Calculated properties

Ag$_2$HgSnSTe$_3$ (Cm, #8) | r²SCAN | enthalpy of formation -0.21 eV atom⁻¹
W$_3$Al (Cmcm, #63) | r²SCAN | enthalpy of formation 0.00 eV atom⁻¹
Sn4Se4Br (I4/m) | r²SCAN+rVV10 | enthalpy of formation -0.47 eV atom⁻¹
YZrN$_2$ (R$\bar{3}$m, #166) | HSE (remark: doubtful: it includes the strain energy of another functional's geometry) | enthalpy of formation -1.87 eV atom⁻¹
Al$_2$Ga$_2$SiO$_8$ (C2/m, #12) | LDA (remark: doubtful: it includes the strain energy of another functional's geometry) | enthalpy of formation -2.91 eV atom⁻¹
SrLaPt$_2$Ge$_6$ (Amm2, #38) | r²SCAN | enthalpy of formation -0.73 eV atom⁻¹
La$_2$OBr$_3$ (C2/m, #12) | r²SCAN+rVV10 | enthalpy of formation -2.68 eV atom⁻¹
CaPbSn$_4$ (Immm, #71) | PET-OMat-S (machine-learned potential) | enthalpy of formation -0.21 eV atom⁻¹